First-principles data

| crystal | symmetry | theory | result |
|---|---|---|---|
| VTiSe3Te | Cm | r²SCAN+D3(BJ) | cell volume V 271.3 Å³; number of formula units Z 2 |
| HfNb₂Se₆ | C2/m | r²SCAN+D3(BJ) | volume of the unit cell 411.7 Å³; number of formula units Z 2 |
| Fe6AlGa2B6 | C2/m | r2SCAN | volume of the conventional unit cell 273.5 Å³; number of atoms in the cell 30 |
| InGa3Al3As7 | R3m | GFN1-xTB (tight binding) | unit cell volume (hexagonal axes, 42 atoms) 974.1 Å³ |
| PtCuAl₂ | Fm-3m | HSE06 | unit cell volume (Z = 4) 220.2 Å³; volume per atom 13.76 Å³ |
| Mg3ZnSe3Te | Pm | MACE-MPA-0 (machine-learned potential) | volume of the unit cell 223.5 Å³; number of formula units Z 1 |
| CoNi₄ | C2/m | EAM (force field) | cell volume V (10 atoms) 109.5 Å³; volume per atom 10.95 Å³ |
| LuAl₃O₆ | R3 | MACE-MPA-0 (machine-learned potential) | volume of the unit cell (hexagonal axes, 30 atoms) 292.5 Å³ |
| MgLuZn | P-62m | r²SCAN-L | volume of the conventional unit cell (9 atoms) 190.0 Å³; volume per atom 21.11 Å³ |
| antifluorite Rb₂O | Fm-3m | HSE06 | volume of the unit cell 310.7 Å³; number of formula units Z 4; volume per atom 25.89 Å³ |
| A15 Nb₃Pt | - | LDA | volume of the unit cell (8 atoms) 132.4 Å³ |
| KNaZn₃O₄ | Cm | r2SCAN | conventional cell volume (18 atoms) 241.6 Å³ |